Computed values

We ran rVV10 on aluminum gallium tin telluride (AlGaSn2Te2) (space group #10) and found that its compression modulus is 28 GPa.

We ran r2SCAN+rVV10 on hafnium molybdenum telluride (HfMoTe5) (space group #31) (spin-unpolarized) and found that its ΔE_f is -0.52 eV per atom.